First-principles data

With r2SCAN meta-GGA, we obtain for Ag4Sc [I4/m] an E above hull of 0.0 meV per atom, a cohesion energy of 3.29 eV atom⁻¹, a total DOS at the Fermi energy of 0.36 per eV per atom, an unrenormalised electronic heat capacity coefficient of 4.25 mJ/(mol K²) and a ρ of 8.92 g/cm^3.

Calculations on Hf3Ti3In2 [Immm] with r2SCAN meta-GGA yield an E above hull of 62 meV per atom, a cohesion energy of 4.87 eV atom⁻¹, a total DOS at the Fermi energy of 0.78 per eV per atom, an unrenormalised electronic heat capacity coefficient of 14.64 mJ/(mol K²), a ρ of 9.29 g/cm^3 and a formation energy per atom including spin-orbit coupling of -0.134 eV atom⁻¹.

Calculations on Bi2Co [C2/m] with r2SCAN+rVV10 yield an E above hull of 207 meV per atom, a cohesion energy of 3.15 eV atom⁻¹, a total DOS at the Fermi energy of 0.56 per eV per atom, an unrenormalised electronic heat capacity coefficient of 3.96 mJ/(mol K²), a ρ of 11.1 g/cm^3 and a formation energy per atom including spin-orbit coupling of 0.250 eV atom⁻¹.

With r2SCAN meta-GGA, we obtain for Ni15Fe4Si [P4/mmm] an E above hull of 9 meV per atom, a cohesion energy of 4.84 eV atom⁻¹, a total DOS at the Fermi energy of 0.62 per eV per atom, an unrenormalised electronic heat capacity coefficient of 29.0 mJ/(mol K²) and a ρ of 8.73 g/cm^3.

Calculations on Fe7Mn [Im-3m] with r2SCAN meta-GGA yield an E above hull of 64 meV per atom, a cohesion energy of 4.42 eV atom⁻¹, a total DOS at the Fermi energy of 0.59 per eV per atom, an unrenormalised electronic heat capacity coefficient of 11.20 mJ/(mol K²) and a ρ of 7.64 g/cm^3.

Calculations on Cr2P3O12 [P2_1/c] with r2SCAN+U yield an E above hull of 77 meV per atom, a total DOS at the Fermi energy of 0.25 per eV per atom, an unrenormalised electronic heat capacity coefficient of 10.2 mJ/(mol K²) and a ρ of 3.24 g/cm^3.

With r2SCAN+rVV10, we obtain for ZnLa6Sb15 [Imm2] an E above hull of 0.0 meV per atom, a cohesion energy of 4.01 eV atom⁻¹, a total DOS at the Fermi energy of 0.27 per eV per atom, an unrenormalised electronic heat capacity coefficient of 13.9 mJ/(mol K²), a ρ of 6.88 g/cm^3 and a formation energy per atom including spin-orbit coupling of -0.875 eV atom⁻¹.

With r2SCAN meta-GGA, we obtain for Hg2Cs [Imma] an E above hull of 0.0 meV per atom, a cohesion energy of 0.83 eV atom⁻¹, a total DOS at the Fermi energy of 0.65 per eV per atom, an unrenormalised electronic heat capacity coefficient of 4.59 mJ/(mol K²), a ρ of 7.71 g/cm^3 and a formation energy per atom including spin-orbit coupling of -0.294 eV atom⁻¹.

Calculations on NdSbOSe2 [P4/nmm] with r2SCAN+rVV10 yield an E above hull of 0.0 meV per atom, a total DOS at the Fermi energy of 0.007 per eV per atom, an unrenormalised electronic heat capacity coefficient of 0.080 mJ/(mol K²), a ρ of 6.26 g/cm^3 and a formation energy per atom including spin-orbit coupling of -1.813 eV atom⁻¹.

With r2SCAN+U, we obtain for Cr3ZnNa4O8 [R-3m] an E above hull of 37 meV per atom, a total DOS at the Fermi energy of 0.34 per eV per atom, an unrenormalised electronic heat capacity coefficient of 12.8 mJ/(mol K²) and a ρ of 4.47 g/cm^3.

With r2SCAN meta-GGA, we obtain for La2Ni3Si6 [Cmmm] an E above hull of 0.0 meV per atom, a cohesion energy of 5.24 eV atom⁻¹, a total DOS at the Fermi energy of 0.27 per eV per atom, an unrenormalised electronic heat capacity coefficient of 7.0 mJ/(mol K²) and a ρ of 5.68 g/cm^3.

Calculations on GaRhHf4 [I422] with r2SCAN meta-GGA yield an E above hull of 39 meV per atom, a cohesion energy of 6.14 eV atom⁻¹, a total DOS at the Fermi energy of 0.56 per eV per atom, an unrenormalised electronic heat capacity coefficient of 7.92 mJ/(mol K²), a ρ of 12.75 g/cm^3 and a formation energy per atom including spin-orbit coupling of -0.517 eV atom⁻¹.

With r2SCAN meta-GGA, we obtain for Zr3Ti13 [Amm2] an E above hull of 56 meV per atom, a cohesion energy of 4.82 eV atom⁻¹, a total DOS at the Fermi energy of 0.91 per eV per atom, an unrenormalised electronic heat capacity coefficient of 34.4 mJ/(mol K²) and a ρ of 5.03 g/cm^3.

Calculations on Y5CTe4 [I4] with r2SCAN+rVV10 yield an E above hull of 40 meV per atom, a cohesion energy of 5.31 eV atom⁻¹, a total DOS at the Fermi energy of 0.60 per eV per atom, an unrenormalised electronic heat capacity coefficient of 14.2 mJ/(mol K²), a ρ of 6.03 g/cm^3 and a formation energy per atom including spin-orbit coupling of -1.357 eV atom⁻¹.

With r2SCAN meta-GGA, we obtain for Pd4Au4Zn [I4/mmm] an E above hull of 48 meV per atom, a cohesion energy of 3.70 eV atom⁻¹, a total DOS at the Fermi energy of 0.34 per eV per atom, an unrenormalised electronic heat capacity coefficient of 7.29 mJ/(mol K²), a ρ of 14.86 g/cm^3 and a formation energy per atom including spin-orbit coupling of -0.200 eV atom⁻¹.

Calculations on Co4YLaB4 [P4/mmm] with r2SCAN meta-GGA yield an E above hull of 1 meV per atom, a cohesion energy of 5.65 eV atom⁻¹, a total DOS at the Fermi energy of 0.39 per eV per atom, an unrenormalised electronic heat capacity coefficient of 9.2 mJ/(mol K²) and a ρ of 6.75 g/cm^3.